DFT results

| Compound | Symmetry | Method | Remark | Result |
|---|---|---|---|---|
| Mn₇Ga₃Al₂ | #123 | r²SCAN | - | unit cell volume 335.3 Å³; number of atoms in the cell 24; volume per atom 13.97 Å³ |
| ordered BiSeBr₀.₅Cl₀.₅ | #6 | SevenNet-l3i5+D3(BJ) (machine-learned potential) | - | unit-cell volume 179.1 Å³; number of atoms in the cell 6 |
| Sc₄Zr₂Sn₃C₃ | #15 | r²SCAN | - | unit cell volume (48 atoms) 871.7 Å³; volume per atom 18.16 Å³ |
| Zr₂HgN | #194 | r²SCAN | - | conventional cell volume (8 atoms) 138.2 Å³ |
| FeSi3 | P21/m | r²SCAN | - | volume of the conventional unit cell 109.0 Å³; number of formula units Z 2; volume per atom 13.62 Å³ |
| CdGe6Te7 | R3 | r²SCAN+rVV10 | - | unit-cell volume (hexagonal axes) 1142 Å³; number of atoms in the cell 42 |
| HfSi₂N₄ | #6 | PBEsol | - | volume of the unit cell (14 atoms) 168.7 Å³ |
| BTe | #164 | LDA | - | unit cell volume (Z = 2) 81.80 Å³; volume per atom 20.45 Å³ |
| Cs₂SnGeF₂Br₄ | #6 | PET-MAD-S 1.6+D3(BJ) (machine-learned potential) | - | conventional cell volume 299.2 Å³; number of formula units Z 1 |
| Eu2PtN2 | I4/mmm | r²SCAN | - | unit-cell volume (10 atoms) 163.8 Å³ |
| NpPd₂Ge₂ | #139 | HISS | doubtful: it relaxed to a cell whose proportions differ from the given one's by over 8% | cell volume V 187.8 Å³; number of atoms in the cell 10 |
| CsKAu2 | Fm-3m | r²SCAN | - | volume of the unit cell (16 atoms) 562.4 Å³; volume per atom 35.15 Å³ |